First-principles data

rhombohedral InGaZnO₄ (R3m, rhombohedral) by SevenNet-l3i5 (machine-learned potential) => cell volume V (hexagonal axes, Z = 3) 255.4 Å³, volume per atom 12.16 Å³
tetragonal TlBa₂NbO₆ (I4/m, tetragonal) by r²SCAN => cell volume V (Z = 2) 299.2 Å³
tetragonal NdCo₂Ge₂ (I4/mmm, tetragonal) by r²SCAN => unit-cell volume (10 atoms) 166.5 Å³
Al3PAs2 (Imm2) by PET-OMAD-S (machine-learned potential) => unit-cell volume (Z = 2) 264.4 Å³, volume per atom 22.03 Å³
tetragonal Ti₂Fe₄SnC (P4/mmm, tetragonal) by r²SCAN => volume of the unit cell 92.96 Å³, number of formula units Z 1
hexagonal LaZn₄Ga (P6̄m2, hexagonal) by GGA-PBEsol => conventional cell volume (Z = 1) 106.5 Å³, volume per atom 17.75 Å³
rhombohedral ScGaSe₂Te (R3m, rhombohedral) by PBE+D3(BJ) => unit cell volume (hexagonal axes) 363.4 Å³, number of atoms in the cell 15
monoclinic InBiS₂ (P2₁/m, monoclinic) by GGA-PBEsol => volume of the conventional unit cell 202.6 Å³, number of formula units Z 2